Computed values

* C1 Se2 (space group Cmce), at 3 GPa: RPA@r2SCAN enthalpy relative to the P42/mnm phase -32.24 meV atom⁻¹